BaAgBiTe$_3$ (space group P2$_1$/m), p-type transport by r2SCAN + spin-orbit coupling (remark: The undoped crystal's own electrons and holes change the coefficient by 10 μV/K or more up to 10¹⁸ per cm³ at 300 K, up to 10¹⁹ at 600 K and up to 10²⁰ at 900 K, and the second set's often at heavier doping and lower temperature too. Those values, of which some even have their sign reversed, hang on the gap, and on giving electrons and holes the same relaxation time. r2SCAN usually makes a gap too narrow. HSE06 gives these bands a gap of 0.54 eV) -> highest power factor over relaxation time (300 K) 8.7 ×10¹⁰ W/(m K² s), highest power factor over relaxation time (600 K) 12 ×10¹⁰ W/(m K² s), highest power factor over relaxation time (900 K) 12 ×10¹⁰ W/(m K² s)
CuGaS2 (space group Pmn21), holes by HSE06 + spin-orbit coupling -> highest power factor over relaxation time (300 K) 7.9 ×10¹⁰ W/(m K² s), highest power factor over relaxation time (600 K) 16 ×10¹⁰ W/(m K² s), highest power factor over relaxation time (900 K) 23 ×10¹⁰ W/(m K² s)
Sr2Mg2P3 (space group C2/m), holes by r2SCAN + spin-orbit coupling (remark: The undoped crystal's own electrons and holes change the coefficient by 10 μV/K or more up to 10¹⁹ per cm³ at 900 K, and the second set's often at heavier doping and lower temperature too. Those values hang on the gap, and on giving electrons and holes the same relaxation time. r2SCAN usually makes a gap too narrow. HSE06 gives these bands a gap of 1.10 eV) -> highest power factor over relaxation time (300 K) 7.2 ×10¹⁰ W/(m K² s), highest power factor over relaxation time (600 K) 14 ×10¹⁰ W/(m K² s), highest power factor over relaxation time (900 K) 18 ×10¹⁰ W/(m K² s)
PtGa (space group P2$_1$3), p-type transport by HSE06 + spin-orbit coupling -> highest power factor over relaxation time (300 K) 6.7 ×10¹⁰ W/(m K² s), highest power factor over relaxation time (600 K) 21 ×10¹⁰ W/(m K² s), highest power factor over relaxation time (900 K) 37 ×10¹⁰ W/(m K² s)
Rb$_2$Ba$_3$Cu$_2$Sb$_2$S$_{10}$ (space group C2/m), p-type transport by r2SCAN + spin-orbit coupling (remark: The undoped crystal's own electrons and holes change the coefficient by 10 μV/K or more up to 10¹⁸ per cm³ at 900 K, and the second set's often at heavier doping and lower temperature too. Those values hang on the gap, and on giving electrons and holes the same relaxation time. r2SCAN usually makes a gap too narrow) -> highest power factor over relaxation time (300 K) 7.7 ×10¹⁰ W/(m K² s), highest power factor over relaxation time (600 K) 9.5 ×10¹⁰ W/(m K² s), highest power factor over relaxation time (900 K) 10 ×10¹⁰ W/(m K² s)
Sr$_2$BiInO$_6$ (space group P2$_1$/c), p-type transport by r2SCAN + spin-orbit coupling -> highest power factor over relaxation time (300 K) 18 ×10¹⁰ W/(m K² s), highest power factor over relaxation time (600 K) 30 ×10¹⁰ W/(m K² s), highest power factor over relaxation time (900 K) 30 ×10¹⁰ W/(m K² s)
HfTe$_5$ (space group Cmcm), p-type transport by HSE06 + spin-orbit coupling -> highest power factor over relaxation time (with a coefficient of at least 100 microvolt per K, 300 K) 7.2 ×10¹⁰ W/(m K² s), highest power factor over relaxation time (with a coefficient of at least 100 microvolt per K, 600 K) 27 ×10¹⁰ W/(m K² s)
MgTiNi$_2$Sb$_2$ (space group I$\bar{4}$2d), p-type transport by r2SCAN + spin-orbit coupling (remark: The undoped crystal's own electrons and holes change the coefficient by 10 μV/K or more up to 10¹⁹ per cm³ at 600 K and up to 10²⁰ at 900 K, and the second set's often at heavier doping and lower temperature too. Those values hang on the gap, and on giving electrons and holes the same relaxation time. HSE06 gives these bands a gap of 0.54 eV) -> highest power factor over relaxation time (300 K) 14 ×10¹⁰ W/(m K² s), highest power factor over relaxation time (600 K) 45 ×10¹⁰ W/(m K² s), highest power factor over relaxation time (900 K) 76 ×10¹⁰ W/(m K² s)
CsIOF$_4$ (space group Pnma), p-type transport by r2SCAN + spin-orbit coupling (remark: The holes are so heavy that they may hop rather than move in bands, which the calculation assumes) -> highest power factor over relaxation time (300 K) 4.9 ×10¹⁰ W/(m K² s), highest power factor over relaxation time (600 K) 4.7 ×10¹⁰ W/(m K² s), highest power factor over relaxation time (900 K) 4.2 ×10¹⁰ W/(m K² s)
KZn4P3 (potassium zinc phosphide) (space group R-3m), electrons by HSE06 + spin-orbit coupling -> highest power factor over relaxation time (300 K) 33 ×10¹⁰ W/(m K² s), highest power factor over relaxation time (600 K) 65 ×10¹⁰ W/(m K² s), highest power factor over relaxation time (900 K) 92 ×10¹⁰ W/(m K² s)
Bi(HSeO$_3$)(SeO$_3$) (space group Cc), n-type carriers by HSE06 + spin-orbit coupling -> highest power factor over relaxation time (300 K) 7.5 ×10¹⁰ W/(m K² s), highest power factor over relaxation time (600 K) 14 ×10¹⁰ W/(m K² s), highest power factor over relaxation time (900 K) 19 ×10¹⁰ W/(m K² s)
Ge$_2$TeSe (space group Pm), n-type carriers by HSE06 + spin-orbit coupling -> highest power factor over relaxation time (with a coefficient of at least 100 microvolt per K, 600 K) 16 ×10¹⁰ W/(m K² s), highest power factor over relaxation time (with a coefficient of at least 100 microvolt per K, 900 K) 55 ×10¹⁰ W/(m K² s)
Na3BS3 (space group C2/c), electrons by r2SCAN + spin-orbit coupling -> highest power factor over relaxation time (300 K) 15 ×10¹⁰ W/(m K² s), highest power factor over relaxation time (600 K) 28 ×10¹⁰ W/(m K² s), highest power factor over relaxation time (900 K) 34 ×10¹⁰ W/(m K² s)
Tb2O2Te (space group I4/mmm), holes by r2SCAN + spin-orbit coupling -> highest power factor over relaxation time (300 K) 38 ×10¹⁰ W/(m K² s), highest power factor over relaxation time (600 K) 84 ×10¹⁰ W/(m K² s), highest power factor over relaxation time (900 K) 130 ×10¹⁰ W/(m K² s)
Ba$_2$HfS$_4$ (space group I4/mmm), n-type carriers by r2SCAN + spin-orbit coupling -> highest power factor over relaxation time (300 K) 7.3 ×10¹⁰ W/(m K² s), highest power factor over relaxation time (600 K) 14 ×10¹⁰ W/(m K² s), highest power factor over relaxation time (900 K) 20 ×10¹⁰ W/(m K² s)
SrCaTi2O6 (space group Pmc21), holes by r2SCAN + spin-orbit coupling -> highest power factor over relaxation time (300 K) 30 ×10¹⁰ W/(m K² s), highest power factor over relaxation time (600 K) 53 ×10¹⁰ W/(m K² s), highest power factor over relaxation time (900 K) 63 ×10¹⁰ W/(m K² s)
Ag$_2$IF·H$_2$O (space group P2$_1$), n-type carriers by r2SCAN + spin-orbit coupling -> highest power factor over relaxation time (300 K) 2.3 ×10¹⁰ W/(m K² s), highest power factor over relaxation time (600 K) 6.3 ×10¹⁰ W/(m K² s), highest power factor over relaxation time (900 K) 11 ×10¹⁰ W/(m K² s)
PbC$_{10}$N$_2$H$_8$Br$_2$ (space group C2/m), p-type transport by r2SCAN + spin-orbit coupling -> highest power factor over relaxation time (900 K) 13 ×10¹⁰ W/(m K² s)
MgZn$_2$S$_3$ (space group Cmc2$_1$), n-type carriers by r2SCAN + spin-orbit coupling -> highest power factor over relaxation time (300 K) 2.0 ×10¹⁰ W/(m K² s), highest power factor over relaxation time (600 K) 5.4 ×10¹⁰ W/(m K² s), highest power factor over relaxation time (900 K) 9.7 ×10¹⁰ W/(m K² s)
BaSrAg2As2 (space group P-3m1), electrons by HSE06 + spin-orbit coupling -> highest power factor over relaxation time (300 K) 21 ×10¹⁰ W/(m K² s), highest power factor over relaxation time (600 K) 45 ×10¹⁰ W/(m K² s), highest power factor over relaxation time (900 K) 70 ×10¹⁰ W/(m K² s)
Li$_2$MgBr$_4$ (space group Cmmm), n-type carriers by r2SCAN + spin-orbit coupling -> highest power factor over relaxation time (300 K) 2.4 ×10¹⁰ W/(m K² s), highest power factor over relaxation time (600 K) 6.6 ×10¹⁰ W/(m K² s), highest power factor over relaxation time (900 K) 14 ×10¹⁰ W/(m K² s)
Ca$_3$Zr$_2$O$_7$ (space group Cmcm), n-type carriers by r2SCAN + spin-orbit coupling -> highest power factor over relaxation time (300 K) 5.6 ×10¹⁰ W/(m K² s), highest power factor over relaxation time (600 K) 15 ×10¹⁰ W/(m K² s), highest power factor over relaxation time (900 K) 26 ×10¹⁰ W/(m K² s)
Ga$_2$Se$_5$ (space group I4/m), n-type carriers by HSE06 + spin-orbit coupling -> highest power factor over relaxation time (with a coefficient of at least 100 microvolt per K, 300 K) 19 ×10¹⁰ W/(m K² s)
InNbO$_3$ (space group R$\bar{3}$), n-type carriers by r2SCAN + spin-orbit coupling (remark: The undoped crystal's own electrons and holes change the coefficient by 10 μV/K or more up to 10¹⁸ per cm³ at 900 K, and the second set's often at heavier doping and lower temperature too. Those values hang on the gap, and on giving electrons and holes the same relaxation time. r2SCAN usually makes a gap too narrow. HSE06 gives these bands a gap of 1.53 eV) -> highest power factor over relaxation time (300 K) 32 ×10¹⁰ W/(m K² s), highest power factor over relaxation time (600 K) 40 ×10¹⁰ W/(m K² s), highest power factor over relaxation time (900 K) 42 ×10¹⁰ W/(m K² s)